With r2SCAN+rVV10 with HSE06 band edges, we obtain for a fluorine dopant on a selenium site (FSe) in Ba3InSe4Br (I4/mcm) (in the growth that favours it most) (remark: further charges may be stable) a formation energy at the VBM for charge state +1 of -0.22 eV, a formation energy at the VBM for charge state 0 of 1.71 eV and a formation energy at the VBM for charge state -1 of 3.48 eV. With DFT (r2SCAN), we obtain for Y2PdSi2 (C2/m) a mean Y Bader volume of 16.1 Å³, a mean Pd Bader volume of 21.8 Å³ and a mean Si Bader volume of 23.0 Å³. Calculations on PaNiRh2 (P4/mmm) with DFT (r2SCAN) yield a rhodium 4d occupation number per atom of 8.2 and a mean energy of the filled rhodium 4d states measured from the Fermi level of -2.88 eV. Calculations on Ce2TiO6 (P-3m1) with MACE-MPA-0 (machine-learned potential) yield an elastic stiffness c44 of 109.9 GPa, a ν_VRH of 0.344, a speed of sound (longitudinal, polycrystalline) of 6.597 km/s, a transverse sound velocity v_t of the polycrystalline aggregate of 3.215 km/s and an elastic-constant Debye temperature T_D of 467.1 K. With r2SCAN with HSE06 band edges, we obtain for Gd3Si5 on Ga2AsSb(110) (remark: this method failed a lab check: a barrier's change between two contacts on one III–V crystal; this method failed a lab check: a barrier's change between two nitrides or other such compounds on Si or Ge; 4f levels left out) an E_c − E_F at the interface of 0.35 eV and an E_F − E_v at the interface of 0.07 eV. With DFT (r2SCAN), we obtain for CaCuSiO4·H2O (P21/c) an elastic constant C46 of -0.9 GPa. Calculations on rhombohedral As(0001) deposited on orthorhombic Pd2B(010) with r2SCAN+rVV10 yield a work of separation per unit area of 1.25 J m-2, a closest atomic contact across the interface of 2.42 Å and a ΔΦ (As relative to Pd2B) of -0.21 eV. With r2SCAN with HSE06 band edges, we obtain for Zr vacancy in NaRhZrO4 (Imma) a ZPL energy for hole capture by the -3 charge state of 1.94 eV, a Franck–Condon relaxation energy on hole trapping by the -3 charge state of 0.49 eV, an average vibrational quantum for hole capture by a center of charge -3 of 54 meV, a lower-bound Huang-Rhys factor for capture of a hole by the defect with charge -3 of 9.1, a classical nonradiative hole-trapping barrier (defect charge -3 before capture) of 1.06 eV and a free-to-bound emission peak (radiative hole capture, initial q = -3) of 1.45 eV. Calculations on Sn18.9Si9.6In5.8O65.7 glass with r2SCAN+rVV10 (remark: a learned potential made the glass; this method failed its lab check; its conductivities tend to be low) yield a κ_AF(100 K) of 0.378 W/mK, a κ_AF(150 K) of 0.495 W/mK, a κ_AF(200 K) of 0.573 W/mK, a κ_AF(250 K) of 0.628 W/mK, a κ_AF(400 K) of 0.715 W/mK and a κ_AF(500 K) of 0.743 W/mK. With DFT (r2SCAN), we obtain for Sr4Ag3Au (Pmm2) a D(E_F) of 0.61 per eV per atom. When bulk InSe (rhombohedral, R3m) is measured, the smallest direct gap is 1.35 eV. With r2SCAN+rVV10, we obtain for a sheet of gamma-InSe (R3m) (1 layer) a theoretical E_g^dir of 2.021 eV. Calculations on a carbon dopant on a phosphorus site (CP) in GaAlP2 (R3m) (site 3a at 0 0 0.12) with hybrid DFT (HSE06) yield a (0/-) level relative to the valence band maximum of 0.07 eV and a (0/-) level's depth below the conduction band minimum of 2.19 eV. With hybrid DFT (HSE06), we obtain for B4O3N2 (P21/m) a theoretical band gap E_g of 6.3 eV. Calculations on a film of cubic YN(100) on tetragonal ZrO2(001) with r2SCAN+rVV10 with HSE06 band edges yield a valence band lineup (YN measured from ZrO2) of 2.50 eV and a conduction band lineup (YN measured from ZrO2) of -2.13 eV. Calculations on ZrMoAl (Cmcm) with DFT (r2SCAN) yield a width of the energy window where the principal components of Re ε differ in sign of 0.00 eV, a chroma C* of 4, a perceptual lightness L* of 81, an a* (redness/greenness) of 2, a colour coordinate b* of 4 and a minimum plasma energy over polarizations of 3.19 eV. Calculations on MgGaVO4 (Imma) with r2SCAN+U yield an electron effective mass m_e* along the c direction of 5.1 m_e, a m_e* along b of 5.2 m_e and a m_e*[100] of 8.8 m_e. With DFT (r2SCAN), we obtain for SrFeRhO6 (P312) an average iron spin moment with its induced spin polarisation included of 2.75 Bohr magnetons and an average rhodium spin moment with its induced spin polarisation included of 1.74 Bohr magnetons. With r2SCAN+rVV10, we obtain for CaAl2Se4 (Cccm) a square root of the per-axis mean-square displacement (MSD) of Ca at 0 K of 0.061 Å, a square root of the per-axis mean-square displacement (MSD) of Al at 0 K of 0.052 Å and a square root of the per-axis mean-square displacement (MSD) of Se at 0 K of 0.044 Å. With r2SCAN+rVV10, we obtain for the (001) surface of VTe2 (C2/m) (ending in Te over V) a surface energy per unit area of 0.2 J m-2. Calculations on Ba2SrCa3Te6 (C2/m) with r2SCAN with spin–orbit coupling yield an intrinsic Seebeck coefficient at 900 K of -264 uV/K. Calculations on TiRuSi (Pnma) with r2SCAN+D3(BJ) (remark: doubtful: the average over energy may be far from the value at the Fermi level itself, and can even change the other way) yield a D(E) averaged from about 0.4 eV below to about 0.4 eV above E_F of 0.435 states/eV per atom. Calculations on PuIn (P4/mmm) with DFT (r2SCAN) yield a mean Pu Bader volume of 24.5 Å³ and a mean In Bader volume of 27.4 Å³. With Boltzmann equation in PET-MAD, on a structure that the potential relaxed and DFT didn't, we obtain for CsSe3 (Pbca) (temperature: 300) an avg. phonon linewidth/frequency (300 K, BTE, ML potential) of 18.52 %. Calculations on SrCo5As3 (Cmcm) with DFT (r2SCAN) yield an orbital-resolved DOS at E_F for Sr 4d (eV⁻¹ per Sr atom) of 0.19, an orbital-resolved DOS at E_F for Co 3d (eV⁻¹ per Co atom) of 0.59, an orbital-resolved DOS at E_F for As 4s (eV⁻¹ per As atom) of 0.017 and an orbital-resolved DOS at E_F for As 4p (eV⁻¹ per As atom) of 0.17.